DFT results

Calculations on orthorhombic Zn2Rh2La3Si4 [Immm] with r2SCAN meta-GGA yield a net magnetic moment of 0.4 μB per formula unit.
With DFT (PBEsol), we obtain for cubic WSrO3 [Pm-3m] a total magnetic moment of 0.00 μB/formula unit.
Calculations on Ba3MnUS6 [R-3c] with r2SCAN+rVV10 yield a net magnetisation per formula unit of 0.00 μB.
With vdW-DF3-opt2, we obtain for Cu3Au-type Pt3Sc a net magnetic moment of 0.00 μB/formula unit.
With HSE06 hybrid DFT, we obtain for trigonal IrLaSbO6 [P312] a magnetic moment per formula unit of 1.00 μB.
Calculations on tetragonal Ce5Sb4As [I4/mmm] with r2SCAN+rVV10 yield a net magnetic moment of 0.00 μB/formula unit.
Calculations on FeTeCl7 [R3m] with DFT (PBE) yield a magnetic moment per formula unit of 0.00 μB.
With r2SCAN+rVV10, we obtain for tetragonal CdNi2La2 [P4/mbm] a net magnetic moment of 0.00 μB per formula unit.
Calculations on tetragonal Fe4HoP2 [P4_2/mnm] with r2SCAN meta-GGA (remark: 4f moments left out) yield a magnetic moment of 10.26 μB/formula unit.
With r2SCAN+rVV10, we obtain for monoclinic Bi2SrO4 [P2_1/m] a total spin moment of 0.00 μB per formula unit.
With DFT (PBE), we obtain for Ni5V2Ge5 [Cmcm] a magnetic moment per formula unit of 0.00 μB.
Calculations on Ti4Ir2Co [R-3m] with vdW-DF2 (remark: another spin order may be lower) yield a magnetic moment per formula unit of 0.61 μB.